Simulation summary

Fe$_6$Sn (space group R-3m, no. 166) by DFT-r2SCAN -> density 8.31 g/cm³, energy above competing phases 43 meV/atom, cohesive energy 4.42 eV/atom, states at Fermi level 0.46 per eV per atom
AgCuIn$_2$S$_4$ (space group I-4, no. 82) by DFT-r2SCAN -> highest polar longitudinal frequency 340 cm-1